Simulation summary

Within r2SCAN with HSE06 band edges, a F-for-O substitution (F_O) in orthorhombic Y2W3O12 (8d site (0.24, 0.18, 0.48)) is found to have a zero phonon line (hole capture at charge 0) of 4.26 eV, a relaxation energy (hole capture at charge 0) of 1.81 eV, a mean phonon energy (hole capture at charge 0) of 55 meV, a classical barrier to nonradiative capture (hole capture at charge 0) of 0.82 eV, an emission peak if radiative (hole capture at charge 0) of 2.45 eV and an emission width at 300 K (hole capture at charge 0) of 0.84 eV.